We ran HSE on monoclinic ZnMgCd4Se5Te (space group Cm) and found that its conventional cell volume is 686.6 Å³, its number of formula units Z is 2 and its volume per atom is 28.61 Å³. We ran HSE on rhombohedral MoNbTiP3 (space group R3) and found that its conventional cell volume (hexagonal axes) is 267.9 Å³ and its number of formula units Z is 3. When tetragonal CdCs3Cl5 (space group I4/mcm) is calculated with r2SCAN+rVV10, the conventional cell volume is 1239 Å³ and the number of atoms in the cell is 36. When chalcopyrite CdSnP2 (space group I-42d) is calculated with PET-MAD-S 1.6 (machine-learned potential), the conventional cell volume is 408.6 Å³, the number of atoms in the cell is 16 and the volume per atom is 25.54 Å³.